DFT (r2SCAN) gives AlGaTa (Cmcm, no. 63) an interband ε2 (0.5 eV) of 34, an interband ε2 (0.75 eV) of 27, an interband ε2 (1 eV) of 22, an interband ε2 (1.25 eV) of 18, an interband ε2 (1.5 eV) of 17 and an interband ε2 (2 eV) of 15.
DFT (r2SCAN) gives Zn3Ti2Zr3 (Immm, no. 71) an interband ε2 (3 eV) of 17 and an interband ε2 (5 eV) of 5.9.
DFT (r2SCAN) predicts that Al9IrBa (P63/mmc, no. 194) has an interband ε2 (3 eV) of 19 and an interband ε2 (5 eV) of 5.4.
DFT (r2SCAN) predicts that AlAu6Cu2 (C2/m, no. 12) has an interband ε2 (0.5 eV) of 103, an interband ε2 (0.75 eV) of 65, an interband ε2 (1 eV) of 33, an interband ε2 (1.25 eV) of 18, an interband ε2 (1.5 eV) of 9.7 and an interband ε2 (2 eV) of 6.3.
DFT (r2SCAN) gives Au2RhTa (I-4m2, no. 119) an interband ε2 (0.5 eV) of 37, an interband ε2 (0.75 eV) of 26, an interband ε2 (1 eV) of 24, an interband ε2 (1.25 eV) of 28, an interband ε2 (1.5 eV) of 23 and an interband ε2 (2 eV) of 25.
DFT (r2SCAN) gives Rh2SrGeP (I4mm, no. 107) an interband ε2 (0.5 eV) of 20, an interband ε2 (0.75 eV) of 29, an interband ε2 (1 eV) of 26, an interband ε2 (1.25 eV) of 17, an interband ε2 (1.5 eV) of 14 and an interband ε2 (2 eV) of 14.
DFT (r2SCAN) predicts that Sn2Au2Ba (I4/mmm, no. 139) has an interband ε2 (3 eV) of 12 and an interband ε2 (5 eV) of 6.3.
DFT (r2SCAN) predicts that CoTiSi (P-62m, no. 189) has an interband ε2 (3 eV) of 25 and an interband ε2 (5 eV) of 9.9.
DFT (r2SCAN) predicts that SrAlP2O8 (P-3m1, no. 164) has an interband ε2 (0.5 eV) of 7.4, an interband ε2 (0.75 eV) of 2.3, an interband ε2 (1 eV) of 1.2, an interband ε2 (1.25 eV) of 0.23, an interband ε2 (1.5 eV) of 0.22 and an interband ε2 (2 eV) of 0.63.
DFT (r2SCAN) gives Pt3Ni (R-3m, no. 166) an interband ε2 (0.5 eV) of 101, an interband ε2 (0.75 eV) of 76, an interband ε2 (1 eV) of 61, an interband ε2 (1.25 eV) of 39, an interband ε2 (1.5 eV) of 27 and an interband ε2 (2 eV) of 21.
DFT (r2SCAN) predicts that W4V2Nb3 (P-3m1, no. 164) has an interband ε2 (3 eV) of 19 and an interband ε2 (5 eV) of 23.
DFT (r2SCAN) gives CmRhIr (Imma, no. 74) an interband ε2 (0.5 eV) of 80, an interband ε2 (0.75 eV) of 72, an interband ε2 (1 eV) of 62, an interband ε2 (1.25 eV) of 57, an interband ε2 (1.5 eV) of 44 and an interband ε2 (2 eV) of 29.
DFT (r2SCAN) predicts that D03 WTa3 (Fm-3m, no. 225) has an interband ε2 (3 eV) of 16 and an interband ε2 (5 eV) of 15.
DFT (r2SCAN) gives ZnCu3Zr2 (P63/mmc, no. 194) an interband ε2 (3 eV) of 11 and an interband ε2 (5 eV) of 7.7.
DFT (r2SCAN) gives Ir9Sc2Sr (R-3m, no. 166) an interband ε2 (3 eV) of 17 and an interband ε2 (5 eV) of 6.9.
DFT (r2SCAN) gives Mg4La3Ba (Pmmm, no. 47) an interband ε2 (0.5 eV) of 46, an interband ε2 (0.75 eV) of 31, an interband ε2 (1 eV) of 30, an interband ε2 (1.25 eV) of 29, an interband ε2 (1.5 eV) of 23 and an interband ε2 (2 eV) of 15.
DFT (r2SCAN) predicts that YZrFe8B2 (P6/mmm) has an interband ε2 (0.5 eV) of 56, an interband ε2 (0.75 eV) of 52, an interband ε2 (1 eV) of 40, an interband ε2 (1.25 eV) of 36, an interband ε2 (1.5 eV) of 28 and an interband ε2 (2 eV) of 25.
DFT (r2SCAN) predicts that LaTaRu (P4/nmm) has an interband ε2 (0.5 eV) of 38, an interband ε2 (0.75 eV) of 25, an interband ε2 (1 eV) of 21, an interband ε2 (1.25 eV) of 24, an interband ε2 (1.5 eV) of 25 and an interband ε2 (2 eV) of 22.
DFT (r2SCAN) gives AlInAu2Pd2Ti2 (P-4m2, no. 115) an interband ε2 (3 eV) of 15 and an interband ε2 (5 eV) of 9.9.
DFT (r2SCAN) gives ZnPd2Ti (Pmmn, no. 59) an interband ε2 (3 eV) of 16 and an interband ε2 (5 eV) of 8.0.
DFT (r2SCAN) predicts that CaPdAgZn (R3m) has an interband ε2 (0.5 eV) of 119, an interband ε2 (0.75 eV) of 26, an interband ε2 (1 eV) of 10, an interband ε2 (1.25 eV) of 5.4, an interband ε2 (1.5 eV) of 3.5 and an interband ε2 (2 eV) of 3.6.
DFT (r2SCAN) predicts that IrPtBa2N2 (Pmmm, no. 47) has an interband ε2 (3 eV) of 5.8 and an interband ε2 (5 eV) of 4.1.
DFT (r2SCAN) predicts that AuHfLi (P4/nmm, no. 129) has an interband ε2 (3 eV) of 16 and an interband ε2 (5 eV) of 5.0.
DFT (r2SCAN) gives RhCoTa (P63/mmc, no. 194) an interband ε2 (0.5 eV) of 48, an interband ε2 (0.75 eV) of 42, an interband ε2 (1 eV) of 41, an interband ε2 (1.25 eV) of 37, an interband ε2 (1.5 eV) of 29 and an interband ε2 (2 eV) of 29.
DFT (r2SCAN) predicts that ZnAg3Mg2 (Cmmm, no. 65) has an interband ε2 (0.5 eV) of 85, an interband ε2 (0.75 eV) of 32, an interband ε2 (1 eV) of 12, an interband ε2 (1.25 eV) of 5.6, an interband ε2 (1.5 eV) of 4.2 and an interband ε2 (2 eV) of 8.7.
DFT (r2SCAN) gives Rh12Zr3Sc (P4/mmm, no. 123) an interband ε2 (3 eV) of 20 and an interband ε2 (5 eV) of 10.
DFT (r2SCAN) gives Cu2Mg4Y3 (C2/m, no. 12) an interband ε2 (0.5 eV) of 90, an interband ε2 (0.75 eV) of 49, an interband ε2 (1 eV) of 39, an interband ε2 (1.25 eV) of 27, an interband ε2 (1.5 eV) of 21 and an interband ε2 (2 eV) of 15.
DFT (r2SCAN) predicts that InAu2Pd2 (C2/m, no. 12) has an interband ε2 (3 eV) of 8.6 and an interband ε2 (5 eV) of 5.8.
DFT (r2SCAN) gives ZnWNbTi (P4mm, no. 99) an interband ε2 (3 eV) of 20 and an interband ε2 (5 eV) of 12.
DFT (r2SCAN) gives RuNi2La2 (C2/c, no. 15) an interband ε2 (0.5 eV) of 56, an interband ε2 (0.75 eV) of 34, an interband ε2 (1 eV) of 35, an interband ε2 (1.25 eV) of 34, an interband ε2 (1.5 eV) of 32 and an interband ε2 (2 eV) of 29.
DFT (r2SCAN) predicts that Al3InIr2Ca2 (Cm, no. 8) has an interband ε2 (0.5 eV) of 53, an interband ε2 (0.75 eV) of 29, an interband ε2 (1 eV) of 27, an interband ε2 (1.25 eV) of 21, an interband ε2 (1.5 eV) of 19 and an interband ε2 (2 eV) of 9.7.
DFT (r2SCAN) gives LuCoGa5 (P4/mmm) an interband ε2 (0.5 eV) of 36, an interband ε2 (0.75 eV) of 34, an interband ε2 (1 eV) of 28, an interband ε2 (1.25 eV) of 24, an interband ε2 (1.5 eV) of 23 and an interband ε2 (2 eV) of 22.